Simulation summary

According to r²SCAN+rVV10, CaRb₆Te₄ [P6₃mc] has a unit cell volume of 1011 Å³ and a number of atoms in the cell of 22.
According to PBEsol, Mg3Au [P63/mmc] has a unit-cell volume (Z = 2) of 159.1 Å³.
According to PET-OMAD-S (machine-learned potential), SnGeC₄ [P3m1] has a conventional cell volume of 130.5 Å³, a number of formula units Z of 2 and a volume per atom of 10.87 Å³.
According to PBEsol, WTi₄N₅ [I4/mmm] has a volume of the conventional unit cell of 189.0 Å³ and a number of atoms in the cell of 20.
According to PET-OMat-S+D3(BJ) (machine-learned potential), SrLiP [P6̄m2] has a unit cell volume of 64.41 Å³, a number of formula units Z of 1 and a volume per atom of 21.47 Å³.
At the r2SCAN level, LuNbO4 [C2/m] shows a cell volume V of 354.8 Å³ and a number of atoms in the cell of 24.
At the r²SCAN+rVV10 level, Na3Fe5O8 [P-4] shows a conventional cell volume of 199.8 Å³ and a number of formula units Z of 1.
According to PBEsol, HfGeO4 [Cmmm] has a cell volume V of 131.8 Å³ and a number of atoms in the cell of 12.
According to PBEsol, PbCl₂ [Fm3̄m] (remark: doubtful) has a volume of the conventional unit cell (12 atoms) of 331.7 Å³.
According to PBEsol, Tl3AsSe2S [Cm] has a cell volume V (Z = 2) of 378.8 Å³.
According to optB86b-vdW, AuBaSb [P6₃/mmc] has a cell volume of 183.5 Å³ and a number of formula units Z of 2.
According to r2SCAN, NaLi3SiO4 [I41/a] has a unit cell volume of 1447 Å³ and a number of formula units Z of 16.
At the SevenNet-l3i5 (machine-learned potential) level, Y4MnRe5Ni2Si8 [I-42m] shows a unit cell volume of 666.2 Å³, a number of formula units Z of 2 and a volume per atom of 16.65 Å³.
According to MACE-MPA-0 (machine-learned potential), Au₃PdZr₂ [P4mm] has a unit cell volume (Z = 1) of 112.9 Å³ and a volume per atom of 18.81 Å³.
At the PBE level, V₂LaGeSi [Imma] shows a unit cell volume (20 atoms) of 384.2 Å³.
According to r²SCAN+D3(BJ)-ATM, PtRh₂ [Immm] has a conventional cell volume of 84.91 Å³ and a number of formula units Z of 2.
At the EAM (force field) level, Al₅Cu₄Ag₃ [Cmm2] shows a unit-cell volume (24 atoms) of 378.3 Å³.
At the r2SCAN level, Sr2InSn2 [P4/mnc] shows a cell volume of 645.4 Å³ and a number of atoms in the cell of 20.
At the MACE-MPA-0 (machine-learned potential) level, cubic perovskite MoBaO₃ shows a unit cell volume of 71.53 Å³ and a number of atoms in the cell of 5.
At the r²SCAN+U+rVV10 level, CrLiF₆ [Pna2₁] shows a conventional cell volume of 373.8 Å³ and a number of atoms in the cell of 32.
At the r2SCAN level, AgPtRh [P4/nmm] shows a conventional cell volume (Z = 2) of 91.92 Å³.
At the PET-OMAD-S+D3(BJ) (machine-learned potential) level, zinc-blende AlP [F-43m] shows a unit cell volume (Z = 4) of 159.7 Å³.
At the PET-OMat-S (machine-learned potential) level, Na₄ClF₃ [Pm3̄m] shows a unit-cell volume (8 atoms) of 128.6 Å³.
According to HSE06+D3, Be₅LiNOF₁₂ [Cm] has a unit cell volume (Z = 4) of 1320 Å³.